{"formula": "amorphous Sn8Te85S7", "xc": "r2SCAN+rVV10", "remark": "a learned potential made the glass", "mass density (ρ) [g cm⁻³]": 5.70}
{"formula": "ScNi3", "sg": "P6_3/mmc, #194", "xc": "DFT (r2SCAN)", "ε′(633 nm)": -4.4, "imaginary relative permittivity (2nk) at 633 nm": 31}